DFT results

Task: estimate the GGA-PBEsol result for Pd4Al7In [P-43m].
Answer: mean linear thermal expansion coefficient at 300 K 10.08 10⁻⁶/K, mean Grüneisen parameter at 300 K 1.591, heat capacity at constant pressure at 300 K 283.6 J/(mol K) and entropy at 298.15 K 368.3 J/(mol K)

Q: What does r²SCAN, harmonic, at constant volume give for Mg1 S3 Sc2 [P-3m1]?
A: The harmonic heat capacity at 298 K by r2SCAN is 133.8 J/(mol K).

Q: What does PBEsol+DMFT give for Cu1 Fe1 Ga2 Ir2 Ti2 [P-4m2] (biaxial ε<sub>∥</sub> = -0.5%, (001) plane)?
A: The electronic heat capacity coefficient γ is 24.832 mJ/(mol K²).

Task: estimate the harmonic phonons (r²SCAN, with PBEsol+U's Born charges) result for Ba16 O32 V1 Zr7 [P4/mmm].
Answer: ratio of the lowest phonon gap's upper edge to its lower (1 if there is no gap) by r2SCAN 1.03, zero-point energy by r2SCAN 47.5 meV per atom, vibrational entropy at 298 K by r2SCAN 1546 J/(mol K) and harmonic heat capacity at 298 K by r2SCAN 1198 J/(mol K)

Q: What does PBEsol+DMFT give for S3 Se1 V1 Zr1 [P3m1]?
A: The electronic heat capacity coefficient γ is 34.320 mJ/(mol K²).

Task: estimate the r²SCAN result for TbNi2Si2 [I4/mmm].
Answer: energy above hull 0.0 meV/atom, states at Fermi level 0.60 per eV per atom, unenhanced Sommerfeld coefficient 7.10 mJ/(mol K²) and density 7.45 g/cm³

Q: What does PBEsol+DMFT give for In1 Pd4 Sb1 Sn2 [Pmm2]?
A: The electronic heat capacity coefficient γ is 7.056 mJ/(mol K²).

Task: estimate the GGA-PBEsol result for Pt2 Rh1 Ru1 [P4/mmm].
Answer: lowest optical phonon at the zone centre (negative if imaginary) 131.3 cm⁻¹, mean linear thermal expansion coefficient at 300 K 7.826 10⁻⁶/K, mean Grüneisen parameter at 300 K 2.476, heat capacity at constant pressure at 300 K 101.00 J/(mol K) and entropy at 298.15 K 140.60 J/(mol K)

Task: estimate the r²SCAN result for Fe1 Ga1 Ni6 [P4/mmm].
Answer: energy above hull 1 meV/atom, cohesive energy 4.63 eV/atom, states at Fermi level 0.48 per eV per atom, unenhanced Sommerfeld coefficient 9.12 mJ/(mol K²) and density 9.04 g/cm³

Q: What does r²SCAN give for C2 Hf8 N3 [C2/m]?
A: The energy above hull is 90 meV/atom, the cohesive energy is 7.40 eV/atom, the states at Fermi level is 0.37 per eV per atom, the unenhanced Sommerfeld coefficient is 11.4 mJ/(mol K²), the density is 13.1 g/cm³ and the formation energy with spin-orbit coupling is -1.209 eV/atom.

Q: What does r²SCAN give for glassy W–Ta–B (50 at.% W, 24 at.% Ta and 26 at.% B) (remark: a learned potential made the glass)?
A: The states at Fermi level is 0.48 per eV per atom and the bare Sommerfeld coefficient is 1.3 ×10⁻⁴ k_B/K per atom.

Q: What does r²SCAN+rVV10 give for C3H3N3O2 [P21/c]?
A: The vibrational entropy (50 K) is 15 J/(mol K), the vibrational entropy (100 K) is 44 J/(mol K), the vibrational entropy (200 K) is 90 J/(mol K), the vibrational entropy (298 K) is 128 J/(mol K), the vibrational entropy (600 K) is 228 J/(mol K) and the vibrational entropy (1000 K) is 331 J/(mol K).

Task: estimate the r²SCAN result for Ra2Yb(BO3)2 [C2/m].
Answer: energy above hull 0.0 meV/atom, cohesive energy 6.12 eV/atom, states at Fermi level 0.10 per eV per atom, unenhanced Sommerfeld coefficient 2.6 mJ/(mol K²), density 7.63 g/cm³ and formation energy with spin-orbit coupling -2.987 eV/atom

Task: estimate the PBEsol+DMFT result for Ti6ZnSn [P4/mmm] (-1.5% biaxial strain in the (001) plane).
Answer: electronic heat capacity coefficient γ 25.912 mJ/(mol K²)

Q: What does PBEsol+DMFT give for As1 C4 P3 Ti2 V6 [Cm]?
A: The electronic heat capacity coefficient γ is 16.48 mJ/(mol K²).

Task: estimate the r²SCAN result for HfMnGa5 [P4/mmm].
Answer: energy above hull 37 meV/atom, cohesive energy 3.67 eV/atom, states at Fermi level 0.27 per eV per atom, unenhanced Sommerfeld coefficient 4.41 mJ/(mol K²), density 8.39 g/cm³ and formation energy with spin-orbit coupling -0.275 eV/atom

Task: estimate the r²SCAN result for Ag3 La1 S3 [R-3].
Answer: vibrational entropy (50 K) 56.7 J/(mol K), vibrational entropy (100 K) 127.4 J/(mol K), vibrational entropy (200 K) 226.8 J/(mol K), vibrational entropy (298 K) 291.2 J/(mol K), vibrational entropy (600 K) 410.2 J/(mol K) and vibrational entropy (1000 K) 499.1 J/(mol K)

Q: What does r²SCAN give for Ga1 Ru4 Ti3 [Pmmm]?
A: The energy above hull is 14 meV/atom, the cohesive energy is 6.03 eV/atom, the states at Fermi level is 0.32 per eV per atom, the unenhanced Sommerfeld coefficient is 6.08 mJ/(mol K²) and the density is 9.06 g/cm³.

Q: What does r²SCAN give for YZrCo8B2 [Cmmm]?
A: The energy above hull is 91 meV/atom, the cohesive energy is 5.23 eV/atom, the states at Fermi level is 0.80 per eV per atom, the unenhanced Sommerfeld coefficient is 22.6 mJ/(mol K²) and the density is 7.76 g/cm³.

Q: What does r²SCAN give for F8 K3 Th1 [Pm-3m]?
A: The energy above hull is 69 meV/atom, the cohesive energy is 4.66 eV/atom, the states at Fermi level is 0.86 per eV per atom, the unenhanced Sommerfeld coefficient is 24.4 mJ/(mol K²), the density is 3.84 g/cm³ and the formation energy with spin-orbit coupling is -3.364 eV/atom.

Q: What does r²SCAN give for B4 Ca1 O12 Sc3 [R32]?
A: The energy above hull is 54 meV/atom, the cohesive energy is 6.74 eV/atom, the states at Fermi level is 0.35 per eV per atom, the unenhanced Sommerfeld coefficient is 16.4 mJ/(mol K²) and the density is 3.09 g/cm³.

Task: estimate the r²SCAN result for Pd1 Rh1 Y3 [P-1].
Answer: energy above hull 45 meV/atom, cohesive energy 5.10 eV/atom, states at Fermi level 0.71 per eV per atom, unenhanced Sommerfeld coefficient 8.40 mJ/(mol K²) and density 6.57 g/cm³

Q: What does r²SCAN give for melilite-type Y<sub>2</sub>Be<sub>2</sub>GeO<sub>7</sub>?
A: The isochoric heat capacity (50 K) is 20 J/(mol K), the isochoric heat capacity (100 K) is 72 J/(mol K), the isochoric heat capacity (200 K) is 152 J/(mol K), the isochoric heat capacity (298 K) is 203 J/(mol K), the isochoric heat capacity (600 K) is 265 J/(mol K) and the isochoric heat capacity (1000 K) is 286 J/(mol K).

Q: What does r²SCAN+rVV10 give for AgAuSb4 [P2/m]?
A: The energy above hull is 87 meV/atom, the cohesive energy is 2.97 eV/atom, the states at Fermi level is 0.42 per eV per atom, the unenhanced Sommerfeld coefficient is 5.88 mJ/(mol K²), the density is 8.85 g/cm³ and the formation energy with spin-orbit coupling is 0.056 eV/atom.